Computed values

AgNiRhF6 [P42nm]; r2SCAN+U; minimum Rh–F interatomic distance 2.00 Å; minimum Ni–F interatomic distance 2.02 Å; minimum Ag–F interatomic distance 2.28 Å